First-principles data

## BaGe [Cmcm, #63], p-type transport
r²SCAN + SOC results
remark: The undoped crystal's own electrons and holes change the coefficient by 10 μV/K or more up to 10²⁰ per cm³ at 300 K, up to 10²¹ at 600 K and up to 10²¹ at 900 K, and the second set's often at heavier doping and lower temperature too. Those values, of which some even have their sign reversed, hang on the overlap, and on giving electrons and holes the same relaxation time. r2SCAN can close a real gap. HSE06 gives these bands no gap
Seebeck coefficient (1e+18 cm⁻³ doping, 300 K): -9 μV K⁻¹
Seebeck coefficient (1e+19 cm⁻³ doping, 300 K): -8 μV K⁻¹
Seebeck coefficient (1e+20 cm⁻³ doping, 300 K): -6 μV K⁻¹
Seebeck coefficient (1e+21 cm⁻³ doping, 300 K): 8 μV K⁻¹

## Ba₃Sc₂O₅Se [P4/mmm, #123], electrons in the conduction band
HSE06 + SOC results
Seebeck coefficient (1e+18 cm⁻³ doping, 300 K): -435 μV K⁻¹
Seebeck coefficient (1e+19 cm⁻³ doping, 300 K): -242 μV K⁻¹
Seebeck coefficient (1e+20 cm⁻³ doping, 300 K): -93 μV K⁻¹
Seebeck coefficient (1e+21 cm⁻³ doping, 300 K): -33 μV K⁻¹

## CuScAs₂O₇ [C2, #5], electrons in the conduction band
HSE06 + SOC results
Seebeck coefficient (1e+18 cm⁻³ doping, 300 K): -393 μV K⁻¹
Seebeck coefficient (1e+19 cm⁻³ doping, 300 K): -204 μV K⁻¹
Seebeck coefficient (1e+20 cm⁻³ doping, 300 K): -64 μV K⁻¹

## InAlAs₂ [R3m, #160], electrons in the conduction band
r²SCAN + SOC results
Seebeck coefficient (1e+18 cm⁻³ doping, 300 K): -183 μV K⁻¹
Seebeck coefficient (1e+19 cm⁻³ doping, 300 K): -59 μV K⁻¹
Seebeck coefficient (1e+20 cm⁻³ doping, 300 K): -63 μV K⁻¹

## post-aragonite SrCO₃ [Pmmn, #59], p-type transport
r²SCAN + SOC results
Seebeck coefficient (1e+18 cm⁻³ doping, 300 K): 625 μV K⁻¹
Seebeck coefficient (1e+19 cm⁻³ doping, 300 K): 427 μV K⁻¹
Seebeck coefficient (1e+20 cm⁻³ doping, 300 K): 236 μV K⁻¹
Seebeck coefficient (1e+21 cm⁻³ doping, 300 K): 89 μV K⁻¹

## wurtzite-stannite Cu₂HgGeS₄ [Pmn2₁, #31], electrons in the conduction band
r²SCAN + SOC results
remark: The undoped crystal's own electrons and holes change the coefficient by 10 μV/K or more up to 10¹⁸ per cm³ at 600 K and up to 10¹⁹ at 900 K, and the second set's often at heavier doping and lower temperature too. Those values hang on the gap, and on giving electrons and holes the same relaxation time. r2SCAN usually makes a gap too narrow. HSE06 gives these bands a gap of 1.18 eV
Seebeck coefficient (1e+18 cm⁻³ doping, 300 K): -210 μV K⁻¹
Seebeck coefficient (1e+19 cm⁻³ doping, 300 K): -76 μV K⁻¹
Seebeck coefficient (1e+20 cm⁻³ doping, 300 K): -26 μV K⁻¹

## Na₃Al(HPO₄)(PO₄)(OH) [C2/m, #12], p-type transport
r²SCAN + SOC results
remark: The holes are so heavy that they may hop rather than move in bands, which the calculation assumes
Seebeck coefficient (1e+18 cm⁻³ doping, 300 K): 743 μV K⁻¹
Seebeck coefficient (1e+19 cm⁻³ doping, 300 K): 544 μV K⁻¹
Seebeck coefficient (1e+20 cm⁻³ doping, 300 K): 345 μV K⁻¹
Seebeck coefficient (1e+21 cm⁻³ doping, 300 K): 133 μV K⁻¹

## orthorhombic LiMgN, p-type transport
r²SCAN + SOC results
Seebeck coefficient (1e+18 cm⁻³ doping, 300 K): 662 μV K⁻¹
Seebeck coefficient (1e+19 cm⁻³ doping, 300 K): 465 μV K⁻¹
Seebeck coefficient (1e+20 cm⁻³ doping, 300 K): 280 μV K⁻¹
Seebeck coefficient (1e+21 cm⁻³ doping, 300 K): 141 μV K⁻¹

## SrAg2GeSe2S2 [C2], electrons
HSE06 + SOC results
Seebeck coefficient (1e+18 cm⁻³ doping, 300 K): -316 μV K⁻¹
Seebeck coefficient (1e+19 cm⁻³ doping, 300 K): -142 μV K⁻¹
Seebeck coefficient (1e+20 cm⁻³ doping, 300 K): -63 μV K⁻¹

## BaGe₂As₂ [P4₂mc, #105], electrons in the conduction band
r²SCAN + SOC results
remark: The undoped crystal's own electrons and holes change the coefficient by 10 μV/K or more up to 10¹⁸ per cm³ at 600 K and up to 10¹⁹ at 900 K, and the second set's often at heavier doping and lower temperature too. Those values hang on the gap, and on giving electrons and holes the same relaxation time. r2SCAN usually makes a gap too narrow. HSE06 gives these bands a gap of 0.69 eV
Seebeck coefficient (1e+18 cm⁻³ doping, 300 K): -466 μV K⁻¹
Seebeck coefficient (1e+19 cm⁻³ doping, 300 K): -273 μV K⁻¹
Seebeck coefficient (1e+20 cm⁻³ doping, 300 K): -115 μV K⁻¹
Seebeck coefficient (1e+21 cm⁻³ doping, 300 K): -24 μV K⁻¹

## Rb₂CdO₂ [Pbcn, #60], p-type transport
HSE06 + SOC results
remark: The holes are so heavy that they may hop rather than move in bands, which the calculation assumes
Seebeck coefficient (1e+18 cm⁻³ doping, 300 K): 762 μV K⁻¹
Seebeck coefficient (1e+19 cm⁻³ doping, 300 K): 564 μV K⁻¹
Seebeck coefficient (1e+20 cm⁻³ doping, 300 K): 366 μV K⁻¹
Seebeck coefficient (1e+21 cm⁻³ doping, 300 K): 175 μV K⁻¹

## CaBe₂As₂ [P3̄m1, #164], electrons in the conduction band
r²SCAN + SOC results
remark: The undoped crystal's own electrons and holes change the coefficient by 10 μV/K or more up to 10¹⁸ per cm³ at 900 K, and the second set's often at heavier doping and lower temperature too. Those values hang on the gap, and on giving electrons and holes the same relaxation time. r2SCAN usually makes a gap too narrow. HSE06 gives these bands a gap of 1.14 eV
Seebeck coefficient (1e+18 cm⁻³ doping, 300 K): -604 μV K⁻¹
Seebeck coefficient (1e+19 cm⁻³ doping, 300 K): -406 μV K⁻¹
Seebeck coefficient (1e+20 cm⁻³ doping, 300 K): -213 μV K⁻¹
Seebeck coefficient (1e+21 cm⁻³ doping, 300 K): -55 μV K⁻¹

## zinc blende AlP [F4̄3m, #216], p-type transport
r²SCAN + SOC results
Seebeck coefficient (1e+18 cm⁻³ doping, 300 K): 594 μV K⁻¹
Seebeck coefficient (1e+19 cm⁻³ doping, 300 K): 397 μV K⁻¹
Seebeck coefficient (1e+20 cm⁻³ doping, 300 K): 210 μV K⁻¹
Seebeck coefficient (1e+21 cm⁻³ doping, 300 K): 66 μV K⁻¹

## YScO₃ [P6₃/mmc, #194], electrons in the conduction band
HSE06 + SOC results
Seebeck coefficient (1e+18 cm⁻³ doping, 300 K): -631 μV K⁻¹
Seebeck coefficient (1e+19 cm⁻³ doping, 300 K): -433 μV K⁻¹
Seebeck coefficient (1e+20 cm⁻³ doping, 300 K): -235 μV K⁻¹
Seebeck coefficient (1e+21 cm⁻³ doping, 300 K): -58 μV K⁻¹

## Cu₃AsS₄ [Pmn2₁, #31], p-type transport
r²SCAN + SOC results
remark: The undoped crystal's own electrons and holes change the coefficient by 10 μV/K or more up to 10¹⁸ per cm³ at 300 K, up to 10²⁰ at 600 K and up to 10²⁰ at 900 K, and the second set's often at heavier doping and lower temperature too. Those values, of which some even have their sign reversed, hang on the gap, and on giving electrons and holes the same relaxation time. r2SCAN usually makes a gap too narrow. HSE06 gives these bands a gap of 0.94 eV
Seebeck coefficient (1e+18 cm⁻³ doping, 300 K): 222 μV K⁻¹
Seebeck coefficient (1e+19 cm⁻³ doping, 300 K): 324 μV K⁻¹
Seebeck coefficient (1e+20 cm⁻³ doping, 300 K): 168 μV K⁻¹
Seebeck coefficient (1e+21 cm⁻³ doping, 300 K): 66 μV K⁻¹

## AgInS₂ [R3̄m, #166], p-type transport
HSE06 + SOC results
Seebeck coefficient (1e+18 cm⁻³ doping, 300 K): 677 μV K⁻¹
Seebeck coefficient (1e+19 cm⁻³ doping, 300 K): 479 μV K⁻¹
Seebeck coefficient (1e+20 cm⁻³ doping, 300 K): 280 μV K⁻¹
Seebeck coefficient (1e+21 cm⁻³ doping, 300 K): 91 μV K⁻¹